Simulation summary

[r²SCAN] Mg2Co2Ga (Immm): unit cell volume = 154.0 Å³, number of formula units Z = 2, volume per atom = 15.40 Å³